DFT results

Q: What does r²SCAN give for NaMnP (#129)?
A: The mean Bader charge (Na) is 0.82 e, the mean Bader charge (Mn) is 0.80 e and the mean Bader charge (P) is -1.62 e.

Q: What does r²SCAN give for C40 CrSi2?
A: The powder d is 0.00 pm/V and the largest d with pump and harmonic polarised alike is 0.00 pm/V.

Q: What does r²SCAN give for Hf2ZrIrCu2Al3 (Amm2)?
A: The elastic constant (C44) is 69.2 GPa, the elastic constant (C55) is 110 GPa and the elastic constant (C66) is 107 GPa.

Q: What does PBEsol+DMFT give for MnNi2Al4 (#166) (same cell size and shape as MnPt2Al4)?
A: The largest lasting moment of a d shell in the paramagnet is 2.426 μB and the largest instantaneous moment of a d shell is 2.868 μB.